| compound | symmetry | functional | result |
|---|---|---|---|
| La4Sc3InO12 | P-1 | DFT-PBE | cell volume V 276.6 Å³; number of atoms in the cell 20 |
| BaSb2O6 | P63/mcm | DFT (r2SCAN) | cell volume V 284.4 Å³; number of atoms in the cell 18 |
| Al2O3 | Pna21 | r2SCAN+D3(BJ)-ATM | cell volume V 357.0 Å³; number of atoms in the cell 40 |
| ordered In0.625Al0.375Te | C2 | DFT-PBEsol | cell volume V 948.6 Å³; number of atoms in the cell 32 |
| HfVO4 | P2/c | r2SCAN+U | cell volume V (Z = 2) 123.4 Å³; volume per atom 10.28 Å³ |
| Mg4AuCu2Ga | R-3m | DFT-PBEsol | cell volume V (hexagonal axes, 24 atoms) 393.0 Å³ |
| ScCuGe | P-62m | DFT (r2SCAN) | cell volume V 144.9 Å³; number of formula units Z 3 |
| hexagonal MnNiGe | P63/mmc | DFT-PBE | cell volume V (Z = 2) 75.83 Å³; volume per atom 12.64 Å³ |
| Zr8In4AlGa3 | I4/mmm | PET-MAD-S 1.6 (machine-learned potential) | cell volume V (32 atoms) 651.5 Å³ |
| Co2Cu3AgAl4 | Amm2 | EAM (force field) | cell volume V (20 atoms) 285.5 Å³ |
| CuGa3As2Te2 | P-4m2 | r2SCAN+rVV10 | cell volume V (8 atoms) 197.0 Å³; volume per atom 24.63 Å³ |
| chalcopyrite CuGaSe2 | - | DFT (r2SCAN) | cell volume V 348.8 Å³; number of atoms in the cell 16 |
| MgTiZn2 | Fm-3m | DFT (r2SCAN) | cell volume V (16 atoms) 253.9 Å³; volume per atom 15.87 Å³ |
| moganite-type AlPO4 | - | DFT (r2SCAN) | cell volume V 463.3 Å³; number of formula units Z 6; volume per atom 12.87 Å³ |
| Zn6NAsBi2 | Fm-3m | PET-OMat-S (machine-learned potential) | cell volume V (Z = 4) 786.2 Å³; volume per atom 19.66 Å³ |
| Mo2P3 | P-6m2 | DFT (r2SCAN) | cell volume V 77.88 Å³; number of formula units Z 1; volume per atom 15.58 Å³ |